DFT results

HSE predicts that TaAu6Al (P4/mmm) (on the lattice of TaPt6Al) has a frequency of the lowest Γ-point optical mode (negative values denote imaginary frequencies) of 70.10 cm^-1.
PET-OMat-S (machine-learned potential) predicts that ScPdAg (I4mm) has a frequency of the lowest Γ-point optical mode (negative values denote imaginary frequencies) of 114.2 cm^-1.
r²SCAN gives Ga3P2Sb (Cm) a frequency of the lowest Γ-point optical mode (negative values denote imaginary frequencies) of 52.78 cm^-1.
HSE gives Cd3ZnSe3Te (Cm) (at 3 GPa) a frequency of the lowest Γ-point optical mode (negative values denote imaginary frequencies) of 26.19 cm^-1.
PET-MAD-S 1.6 (machine-learned potential) predicts that Ge4SSe2Te (P4mm) has a frequency of the lowest Γ-point optical mode (negative values denote imaginary frequencies) of -127.8 cm^-1.
GFN1-xTB (tight binding) gives ZrW2S5Se (Cm) (at 3 GPa) (remark: doubtful: it relaxed to a cell whose proportions differ from the given one's by over 8%) a frequency of the lowest Γ-point optical mode (negative values denote imaginary frequencies) of 65.64 cm^-1.
HSE predicts that VPtGa2 (P4/mmm) has a frequency of the lowest Γ-point optical mode (negative values denote imaginary frequencies) of 66.54 cm^-1.
SG4 predicts that SrNiSeO6 (P312) (at 6 GPa) has a frequency of the lowest Γ-point optical mode (negative values denote imaginary frequencies) of 139.7 cm^-1.
GGA-PBEsol predicts that CsRb3H4Se4 (P1) has a frequency of the lowest Γ-point optical mode (negative values denote imaginary frequencies) of 21.87 cm^-1, an ε∞ (isotropic average) of 3.203 and a direction-averaged n(0) of 1.790.
GGA-PBEsol gives YAlOSe2 (P4/nmm) a frequency of the lowest Γ-point optical mode (negative values denote imaginary frequencies) of -102.2 cm^-1.
r²SCAN gives Ag2GeS3 (Cc) (+1% biaxial strain in the (010) plane) a frequency of the lowest Γ-point optical mode (negative values denote imaginary frequencies) of 21.73 cm^-1.
GGA-PBEsol gives Ga2AlNP2 (I-4m2) a frequency of the lowest Γ-point optical mode (negative values denote imaginary frequencies) of 105.9 cm^-1.
r²SCAN predicts that Sc3Sb2Se (Immm) (-1.2% uniaxial strain along [100]) has a frequency of the lowest Γ-point optical mode (negative values denote imaginary frequencies) of 70.81 cm^-1.
SevenNet-l3i5 (machine-learned potential) gives In4AlN4As (Imm2) a frequency of the lowest Γ-point optical mode (negative values denote imaginary frequencies) of 60.07 cm^-1.
HSE gives Ba3AlO4F (I4/mcm) a frequency of the lowest Γ-point optical mode (negative values denote imaginary frequencies) of 25.00 cm^-1.
r²SCAN predicts that Ga3B2P5 (Imm2) has a frequency of the lowest Γ-point optical mode (negative values denote imaginary frequencies) of 100.6 cm^-1, an orientation-averaged phonon thermal conductivity at 300 K of 45.39 W/(m·K) and a directionally averaged lattice thermal conductivity at 300 K without isotope scattering of 47.73 W/(m·K).